Computed values

[r2SCAN meta-GGA] AgPt6Zn [P4/mmm, no. 123]: unscreened plasma energy of the conduction electrons = 6.04 eV, smallest principal Drude plasma energy ħω_p = 5.99 eV, localised surface plasmon Q factor (−ε1/ε2) for 633 nm light = 0.77, opaque-surface solar absorptance α_sol = 26 %, T_vis of a 10 nm film = 21 %, width of the hyperbolic region = 0.00 eV
[r2SCAN meta-GGA] Cs4AmO6 [R-3c]: electron band mass = 20.00 m0
[r²SCAN + spin-orbit coupling] F7K3N2O6Sb2 [C2/m, no. 12]: spin splitting ΔEVB = 0.00 meV, linear-in-k valence-band spin-splitting parameter = 0.00 eV Å, CB spin splitting = 0.00 meV, CB spin-splitting coefficient α = 0.00 eV Å
[r²SCAN+rVV10] K2PdSeTe [Imm2, no. 44]: EFG Vzz (K) = 1.25 ×10²¹ V/m², electric field gradient asymmetry η at the potassium nucleus = 0.44, magnitude of the K quadrupole coupling constant = 1.82 MHz, highest NQR transition frequency for K = 0.939 MHz, EFG Vzz (Te) = -32.9 ×10²¹ V/m², electric field gradient asymmetry η at the tellurium nucleus = 0.18
[HSE06+D3] Ge5SSe4 [Pnma, no. 62]: average volume per atom = 23 Å³/atom
[r2SCAN meta-GGA] Be2O5Y2 [C2/c, no. 15]: average volume per atom = 10 Å³/atom
[r2SCAN meta-GGA] Mn8Ta3W [P1, no. 1]: N(EF) with SOC = 0.84 per eV per atom, atomisation energy per atom including spin-orbit effects = 4.69 eV/atom
[r²SCAN + spin-orbit coupling] LaOS [Cmce, no. 64]: σaa/τ at zero doping and T = 900 K = 7.9e-06 ×10¹⁸ per Ω m s, intrinsic b-axis conductivity per unit relaxation time (σb/τ) at T = 900 K = 0.00041 ×10¹⁸ per Ω m s, intrinsic c-axis conductivity normalised by the relaxation time τ at 900 K = 0.00042 ×10¹⁸ per Ω m s
[r2SCAN meta-GGA] GeKLi3O4 [P-1, no. 2]: 2p-projected electron count per O site in the occupied bands = 5.2, barycentre of the filled part of the O 2p band referenced to the valence band edge Ev = -1.39 eV
[r2SCAN meta-GGA] C6Ca [P63/mmc, no. 194]: width of the hyperbolic region = 0.82 eV, average interband ε₂ between 800 and 2500 nm = 5.4
[r2SCAN meta-GGA] Al2Ga7 [P-31m, no. 162]: mean Bader atomic volume of gallium = 17.9 Å^3, mean Bader atomic volume of aluminum = 14.9 Å^3
[r²SCAN+D3(BJ)] Bi4SSe2 [R-3m, no. 166], at a pressure of 1.5 GPa: minimum optical phonon frequency ω_min at the Γ point (imaginary modes negative) = 27.08 cm-1
[r²SCAN+rVV10] Cr2NpRb3Se6 [C2/m, no. 12]: mh* (8° from a*) = 3.6 m0, hole effective mass along b = 5.3 m0, valence-band hole effective mass at an angle of 8° to c = 5.5 m0
[r²SCAN+rVV10 shifted to the HSE06 gap] Se5Sm2U [Pnma, no. 62]: long-wavelength refractive index = 2.90, optical dielectric constant = 8.43, optical constant n at 589 nm = 3.26, long-wavelength birefringence = 0.173, birefringence (λ = 589 nm) = 0.469, direct-transition absorption onset at α = 1 × 10⁴ cm⁻¹ = 1.47 eV
[optB86b-vdW] ScSe3 [Cmcm, no. 63]: sliding barrier ΔE_slide = 2.71 meV/Å^2, interlayer slip barrier (harder-to-shear interface if there are two) = 2.71 meV/Å^2
[r²SCAN+rVV10] C4H8Cl2GeO2 [C2/c, no. 15]: electron effective mass for density of states calculations = 2.9 m0, effective DOS Nc (T = 300 K) = 1.3e+20 per cm³, splitting between the lowest and second-lowest conduction bands = 0.08 eV, hole mass = 2.2 m0, m*_DOS,h = 3.7 m0, VB effective density of states at room temperature = 1.8e+20 per cm³
[HSE06 hybrid DFT] LaO6RhTe [P-31c, no. 163]: E_form = -1.8 eV/atom
[r²SCAN + spin-orbit coupling] zirconium sulphate [Pnma, no. 62], free carriers (electrons): 600 K Seebeck coefficient when doped to 1e+18 carriers per cubic centimeter = -736 μV/K, 600 K Seebeck coefficient when doped to 1e+19 carriers per cubic centimeter = -537 μV/K, 600 K Seebeck coefficient when doped to 1e+20 carriers per cubic centimeter = -339 μV/K, 600 K Seebeck coefficient when doped to 1e+21 carriers per cubic centimeter = -143 μV/K
[SevenNet-0 (machine-learned potential)] Ba2Se3Sr2Te [Pmmm, no. 47], (001) in-plane biaxial strain of +2%: E_strained − E_unstrained = 5.911 meV atom⁻¹, mean in-plane stress σ∥ (positive = tensile) = 1.274 GPa
[HSE06 + spin-orbit coupling] IrBi2 [P21/c]: thermoelectric power of the undoped crystal along its least conducting principal axis at room temperature = 35 μV/K, thermoelectric power of the undoped crystal along its least conducting principal axis at 600 K = 34 μV/K, thermoelectric power of the undoped crystal along its least conducting principal axis at 900 K = 10 μV/K
[r2SCAN meta-GGA] Co2NiZn [P4mm, no. 99]: reflectance at 450 nm = 60 %, reflectance at 550 nm = 66 %, reflectance at 633 nm = 67 %, reflectance at 650 nm = 68 %
[HSE06 + spin-orbit coupling] CdSeTeZn [Cc, no. 9], free carriers (electrons): maximum S²σ/τ at room temperature = 1.3 ×10¹⁰ W/(m K² s), maximum S²σ/τ at 600 K = 3.7 ×10¹⁰ W/(m K² s), maximum S²σ/τ at 900 K = 6.5 ×10¹⁰ W/(m K² s)
[r2SCAN meta-GGA] (10-11)-oriented Ga3MgPt3 surface [R-3, no. 148]: E_vac − EF = 4.6 eV
[r²SCAN+rVV10 with HSE06 band edges] BaS4Tb2 [Pnma, no. 62], barium antisite on the terbium site, 4c lattice site at (0.07, 0.25, 0.39) in reduced coordinates (remark: further charges may be stable): number of unpaired electrons outside 4f shells in charge state 0 = 1, number of unpaired electrons outside 4f shells in charge state -1 = 0.00
[LAK] AsGaInP [Pmm2, no. 25]: E_form = -0.5 eV/atom
[r²SCAN+rVV10] FrGaSSe [P-1, no. 2]: minimum Ga–S interatomic distance = 2.29 angstrom, minimum Ga–Se interatomic distance = 2.41 angstrom, minimum Fr–S interatomic distance = 3.66 angstrom
[r2SCAN meta-GGA] gamma-As2Rh2Sr: modulus of elasticity in shear = 31.7 GPa, Young's modulus (Y) = 84.5 GPa, Poisson's ratio σ = 0.33, density ρ = 7.39 g/cm^3, bulk modulus (K) = 81.9 GPa, universal anisotropic index = 1.4
[r²SCAN+rVV10 with HSE06 band edges] GaSe (0001) [P63/mmc]/Bi2O2Se (101) [I4/mmm] heterojunction: Ev(GaSe) - Ev(Bi2O2Se) = -0.61 eV
[r2SCAN meta-GGA] LuAsO4 [I41/amd]: EFG Vzz (Lu) = 2.63 ×10²¹ V/m², electric field gradient asymmetry η at the lutetium nucleus = 0.00, magnitude of the Lu quadrupole coupling constant = 222 MHz, highest NQR transition frequency for Lu = 47.5 MHz, EFG Vzz (As) = -3.57 ×10²¹ V/m², electric field gradient asymmetry η at the arsenic nucleus = 0.00
[r²SCAN+U] VSiO(PO4)2 [P4/ncc], (100) surface, ending in half a plane of O over P, half a plane of O, O, O, VSiO, O, O, 2 O, P, P, 2 O and O, from the bulk band edges: surface electron affinity (EA) = 6.3 eV
[r²SCAN+rVV10 with HSE06 band edges] MoS4W [P-3m1, no. 164], tungsten vacancy defect: photoluminescence linewidth at room temperature for recombination of a valence-band hole with the defect in charge state -2 = 0.16 eV
[r2SCAN meta-GGA] Ag2InZn [P4mm, no. 99]: mean Bader charge on silver atoms = -0.22 e, mean Bader charge on zinc atoms = 0.16 e, mean Bader charge on indium atoms = 0.27 e